Simulation summary

Cd3Mg2S3Se2 (space group #44) was studied in HSE, where its unit cell volume equals 513.2 Å³ and its number of atoms in the cell equals 20.